First-principles data

Task: estimate the DFT-r2SCAN result for ZrNbB2 (zirconium niobium boride) [Amm2, no. 38].
Answer: density 6.86 g/cm³, energy above competing phases 46 meV/atom, cohesive energy 6.89 eV/atom and states at Fermi level 0.35 per eV per atom

Q: What does DFT-r2SCAN give for amorphous B20Fe72W8 (remark: a learned potential made the glass)?
A: The density is 8.68 g/cm³.